dielectric-dependent PBE0 predicts that the amorphous Si$_{0.7}$Ca$_{0.3}$O$_{1.03}$N$_{0.44}$/GaN interface (remark: a learned potential made the glass) has a calculated insulator gap of 6.384 eV.
dielectric-dependent PBE0 gives the amorphous Al$_{2}$Hf$_{2}$O$_{7}$/SiGe interface (remark: a learned potential made the glass; this method failed its lab check) a calculated insulator gap of 6.642 eV.
dielectric-dependent PBE0 predicts that the amorphous Si$_{0.9}$Al$_{0.1}$O$_{1.67}$N$_{0.19}$/4H-SiC interface (remark: a learned potential made the glass) has a calculated insulator gap of 8.091 eV.
dielectric-dependent PBE0 gives the amorphous Mg$_{0.8}$Nd$_{0.2}$O$_{1.1}$/GaN interface (remark: a learned potential made the glass; 4f levels left out) a calculated insulator gap of 5.478 eV.
dielectric-dependent PBE0 predicts that the amorphous Si$_{0.1}$Hf$_{0.9}$O$_{2}$/Ga$_{2}$AsP interface (remark: a learned potential made the glass; this method failed its lab check) has a calculated insulator gap of 6.479 eV.